{"formula": "monoclinic Cs₂NaVF₆", "sg": "C2/m", "xc": "r2SCAN+U", "isochoric specific heat at 298 K [J/(g K)]": 0.490}
{"formula": "monoclinic TlGa₃Cl₈", "sg": "C2/m", "xc": "r2SCAN+rVV10 shifted to the HSE06 gap", "onset of direct absorption at 1 per μm [eV]": 4.90, "calculated onset above band gap [eV]": 0.09, "onset of direct absorption at 10 per μm [eV]": 5.39, "direct absorption at 589 nm [per μm]": 0.00, "efficiency of an ideal solar cell 0.5 μm thick by direct absorption [%]": 0.0}
{"formula": "monoclinic Ti₅Ta₂Nb₄", "sg": "C2/m", "xc": "r2SCAN", "electrons per atom (filled shells, Ti 3d)": 2.8, "band centre from the Fermi level (filled shells, Ti 3d) [eV]": -1.14, "electrons per atom (filled shells, Ta 5d)": 4.1, "band centre from the Fermi level (filled shells, Ta 5d) [eV]": -1.68, "electrons per atom (filled shells, Nb 4d)": 4.4, "band centre from the Fermi level (filled shells, Nb 4d) [eV]": -1.61}
{"formula": "B2 NdTl", "xc": "r2SCAN", "nearest neighbours (Nd–Tl) [Å]": 3.37}
{"formula": "orthorhombic CaFeNb₂N₄", "sg": "Cmcm", "xc": "r2SCAN", "volume [Å³ per atom]": 11.3}
{"formula": "Co (0001)–1L-Bi₂Te₃ interface", "xc": "r2SCAN+rVV10", "unrelaxed work of separation [J/m²]": 1.341, "spacing [Å]": 2.236, "work function of the contact [eV]": 4.922, "change of vacuum level on adding the sheet [eV]": -0.620}
{"formula": "SrAgScTe3", "sg": "P21/m", "xc": "r2SCAN with spin–orbit coupling", "remark": "The undoped crystal's own electrons and holes change the coefficient by 10 μV/K or more up to 10¹⁸ per cm³ at 600 K and up to 10¹⁹ at 900 K, and the second set's often at heavier doping and lower temperature too. Those values hang on the gap, and on giving electrons and holes the same relaxation time. r2SCAN usually makes a gap too narrow. HSE06 gives these bands a gap of 0.81 eV", "undoped Seebeck coefficient (best conducting, 300 K) [μV/K]": 170, "undoped Seebeck coefficient (second, 300 K) [μV/K]": -160, "undoped Seebeck coefficient (second, 600 K) [μV/K]": -110, "undoped Seebeck coefficient (second, 900 K) [μV/K]": -79}
{"formula": "CuNiCr2O8", "sg": "C2/m", "case": "(112) surface, ending in O over 2 O, O and Cr, from the bulk band edges", "xc": "r2SCAN+U", "surface electron affinity [eV]": 6.72}
{"formula": "orthorhombic CuP", "sg": "Cmcm", "xc": "r2SCAN", "interband ε2 (0.5 eV)": 24, "interband ε2 (0.75 eV)": 13, "interband ε2 (1 eV)": 7.8, "interband ε2 (1.25 eV)": 4.9, "interband ε2 (1.5 eV)": 4.3, "interband ε2 (2 eV)": 8.0}
{"formula": "orthorhombic Mn₂Co₃Zn₃", "sg": "Pmmm", "xc": "r2SCAN", "electrons per atom (filled shells, Mn 3d)": 5.8, "band centre from the Fermi level (filled shells, Mn 3d) [eV]": -2.60, "electrons per atom (filled shells, Co 3d)": 7.9, "band centre from the Fermi level (filled shells, Co 3d) [eV]": -2.34, "electrons per atom (filled shells, Zn 3d)": 9.9, "band centre from the Fermi level (filled shells, Zn 3d) [eV]": -7.53}
{"formula": "rhombohedral YPu₃O₈", "sg": "R3̄m", "xc": "r2SCAN+U", "colour CIELAB (L*)": 52, "colour CIELAB (a*)": -3, "colour CIELAB (b*)": 3, "colour CIELAB (C*)": 5}
{"formula": "Cu3V4S8", "sg": "Cm", "xc": "r2SCAN", "states at the Fermi level [per eV per atom]": 0.21}